DFT results

Compound & Space group & System & Method & Result \\
\hline
rubidium cerium magnesium bromide (RbCeMgBr6) & P-31c, no. 163 & - & r²SCAN+U & energy above hull 32 meV/atom; density 3.50 g/cm³ \\
ThICl3 & C2/m, no. 12 & - & DFT-HSE06 & computed band gap 4.17 eV \\
niobium gallium tin carbide (Nb4GaSnC2) & P-6m2, no. 187 & - & DFT-r2SCAN & states at Fermi level with spin-orbit coupling 0.44 per eV per atom \\
Sn2HfSiO8 & Cmmm & - & DFT-HSE06 & computed band gap 4.10 eV \\
sodalite-type Ca4Al6O13 & - & at T = 300 K & DFT-r2SCAN & isotopically pure lattice thermal conductivity 6.8 W/(m K); isochoric heat capacity 1.95 MJ/(m³ K); heat capacity weighted anharmonic linewidth percent of frequency 1.5; cubic forces at classical thermal displacements percent of harmonic 14 \\
intermetallic Ti2NbMn3 & P4/mmm, no. 123 & - & PET-OMat-S (machine-learned potential) & elastic constant C44 46.45 GPa; Poisson's ratio (Hill average) 0.333; longitudinal speed of sound in a polycrystal 6.000 km/s; transverse speed of sound in a polycrystal 3.004 km/s; elastic Debye temperature 419.3 K \\
C6H3Cl2OTl & P2_1/c, no. 14 & v_O center, atomic chemical potentials pinned by the products of host decomposition & r²SCAN+rVV10 with HSE06 band edges & formation energy with Fermi level in mid gap 1.24 eV \\
Au2Bi2O2SeS & Imma, no. 74 & - & DFT-r2SCAN & energy of mixing from AuBiOS and AuBiOSe in the Cmme structure 5.268 meV/atom \\
Bi4O4Se3 & Amm2, no. 38 & Sc_Bi center & r²SCAN, against HSE06's band edges & defect's donor level, below the conduction-band bottom 1.20 eV; defect's acceptor level, above the valence-band top 0.76 eV; defect's deepest level, from the nearer band edge 0.47 eV; peak of the defect's emission 0.24 eV; defect's classical barrier to capture 0.02 eV \\
intermetallic La3Pt5Zn6 & Pmmn, no. 59 & - & DFT-r2SCAN & nearest neighbours (Pt–Zn) 2.59 Å; nearest neighbours (La–Pt) 3.05 Å \\
Nb2AlB6 & P6/mmm & - & DFT-r2SCAN & states at the Fermi level 0.28 per eV per atom \\
intermetallic CrMnRu & Imma, no. 74 & - & DFT-r2SCAN & magnetic moment 0.19 μB/atom \\